First-principles data

- K5ReO6 in C2/m: r2SCAN nearest neighbours (Re–O) 1.89 Å, nearest neighbours (K–O) 2.59 Å
- Y$_{2}$CoAu in Amm2: r2SCAN nearest neighbours (Co–Au) 2.76 Å, nearest neighbours (Y–Co) 2.94 Å, nearest neighbours (Y–Au) 2.95 Å
- Ti3VS4 in P2/m: r2SCAN nearest neighbours (V–S) 2.47 Å, nearest neighbours (Ti–S) 2.48 Å
- C$_{16}$H$_{12}$F$_{5}$NO$_{2}$ in P2$_{1}$: r2SCAN+rVV10 nearest neighbours (H–N) 1.02 Å, nearest neighbours (C–H) 1.08 Å, nearest neighbours (C–O) 1.23 Å, nearest neighbours (C–F) 1.33 Å, nearest neighbours (C–C) 1.38 Å
- FeReBr$_{7}$ in Pc: r2SCAN+U+rVV10 nearest neighbours (Fe–Br) 2.32 Å, nearest neighbours (Re–Br) 2.42 Å
- Sc$_{3}$Co$_{2}$Ge$_{3}$ in Cmcm: r2SCAN nearest neighbours (Co–Ge) 2.31 Å, nearest neighbours (Sc–Ge) 2.73 Å
- RbCuNb$_{3}$Cl$_{9}$ in P-1: r2SCAN nearest neighbours (Cu–Cl) 2.27 Å, nearest neighbours (Nb–Cl) 2.45 Å, nearest neighbours (Rb–Cl) 3.38 Å
- Y$_{4}$Ni$_{11}$In$_{20}$ in C2/m: r2SCAN nearest neighbours (Ni–Ni) 2.58 Å, nearest neighbours (Ni–In) 2.61 Å, nearest neighbours (Y–Ni) 3.11 Å, nearest neighbours (Y–In) 3.14 Å
- Al$_8$Mn$_4$Y in I4/mmm: r2SCAN nearest neighbours (Mn–Mn) 2.54 Å, nearest neighbours (Mn–Al) 2.57 Å, nearest neighbours (Y–Al) 3.04 Å
- RuIrF$_{6}$ in P312: r2SCAN nearest neighbours (Ru–F) 2.00 Å, nearest neighbours (Ir–F) 2.01 Å
- YHf$_{2}$Fe$_{9}$ in R-3m: r2SCAN nearest neighbours (Fe–Fe) 2.45 Å, nearest neighbours (Hf–Fe) 2.87 Å, nearest neighbours (Y–Fe) 2.89 Å
- SrYbH2Cl2 in P4mm: r2SCAN nearest neighbours (Yb–H) 2.35 Å, nearest neighbours (Sr–H) 2.45 Å, nearest neighbours (Yb–Cl) 2.96 Å, nearest neighbours (Sr–Cl) 3.00 Å
- CePt2 in Fd-3m: r2SCAN nearest neighbours (Pt–Pt) 2.74 Å, nearest neighbours (Ce–Pt) 3.22 Å
- FeNiSb$_{4}$ in P2/m: r2SCAN nearest neighbours (Fe–Sb) 2.54 Å, nearest neighbours (Ni–Sb) 2.57 Å
- Hf$_{4}$CuGa$_{3}$ in Pmm2: r2SCAN nearest neighbours (Cu–Ga) 2.46 Å, nearest neighbours (Ga–Ga) 2.49 Å, nearest neighbours (Hf–Cu) 2.74 Å, nearest neighbours (Hf–Ga) 2.77 Å
- KCaCo$_{2}$Cl$_{8}$ in P-1: r2SCAN+U+rVV10 nearest neighbours (Co–Cl) 2.20 Å, nearest neighbours (Ca–Cl) 2.71 Å, nearest neighbours (K–Cl) 3.35 Å